| formula | symmetry | functional | result |
|---|---|---|---|
| orthorhombic ordered Sc₀.₅In₀.₂₅Al₀.₂₅N | Cmmm, No. 65 | PET-OMAD-S (machine-learned potential) | lowest zone-centre optic mode frequency (negative when imaginary) 139.9 1/cm; mean linear thermal expansivity at room temperature 9.857 ppm/K; Grüneisen parameter at room temperature 1.978; molar heat capacity at constant pressure and 300 K 39.82 J/(mol K); S(298.15 K) 36.00 J/(mol K) |
| cubic TiWTa₂ | F-43m, No. 216 | DFT (PBEsol) | lowest zone-centre optic mode frequency (negative when imaginary) 115.9 1/cm; mean linear thermal expansivity at room temperature 7.095 ppm/K; Grüneisen parameter at room temperature 1.778; molar heat capacity at constant pressure and 300 K 100.56 J/(mol K); S(298.15 K) 152.56 J/(mol K) |
| orthorhombic Ga₂InSb₃ | Imm2, No. 44 | PET-OMAD-S (machine-learned potential) | lowest zone-centre optic mode frequency (negative when imaginary) 41.06 1/cm; mean linear thermal expansivity at room temperature 6.191 ppm/K; Grüneisen parameter at room temperature 0.645; molar heat capacity at constant pressure and 300 K 144.36 J/(mol K); S(298.15 K) 248.22 J/(mol K) |
| rhombohedral ordered Ge₀.₇₅Sn₀.₂₅ | R3m, No. 160 | DFT (PBEsol) | lowest zone-centre optic mode frequency (negative when imaginary) 48.42 1/cm; mean linear thermal expansivity at room temperature 6.944 ppm/K; linear thermal expansivity normal to the c-axis at room temperature 6.931 ppm/K; linear thermal expansion coefficient parallel to the c axis at room temperature 6.971 ppm/K; Grüneisen parameter at room temperature 0.798; molar heat capacity at constant pressure and 300 K 23.67 J/(mol K) |
| trigonal Ba₃S₂Se | P-3m1, No. 164 | DFT (r2SCAN) | lowest zone-centre optic mode frequency (negative when imaginary) 62.08 1/cm; mean linear thermal expansivity at room temperature 12.93 ppm/K; linear thermal expansivity normal to the c-axis at room temperature 12.96 ppm/K; linear thermal expansion coefficient parallel to the c axis at room temperature 12.87 ppm/K; Grüneisen parameter at room temperature 1.411; molar heat capacity at constant pressure and 300 K 147.48 J/(mol K) |
| TiSi3C4 | P-4m2 | DFT (PBEsol) | lowest zone-centre optic mode frequency (negative when imaginary) 175.3 1/cm; mean linear thermal expansivity at room temperature 2.341 ppm/K; Grüneisen parameter at room temperature 0.633; molar heat capacity at constant pressure and 300 K 120.16 J/(mol K); S(298.15 K) 85.84 J/(mol K) |
| GeSi3O8 | Cmmm | PET-OMAD-S (machine-learned potential) | lowest zone-centre optic mode frequency (negative when imaginary) 185.1 1/cm; mean linear thermal expansivity at room temperature 4.568 ppm/K; Grüneisen parameter at room temperature 1.187; molar heat capacity at constant pressure and 300 K 181.1 J/(mol K); S(298.15 K) 116.38 J/(mol K) |
| Hf3GeO8 | P-43m | DFT (r2SCAN) | lowest zone-centre optic mode frequency (negative when imaginary) 106.5 1/cm; mean linear thermal expansivity at room temperature 5.765 ppm/K; Grüneisen parameter at room temperature 1.536; molar heat capacity at constant pressure and 300 K 220.1 J/(mol K); S(298.15 K) 211.1 J/(mol K) |